Calculations on K<sub>6</sub>PuO<sub>6</sub> [No. 148] with r2SCAN+U yield a width of the fully spin-polarized energy window below the VBM of 1.07 eV and an onset of opposite-spin states above the bottom of the conduction band of 0.74 eV.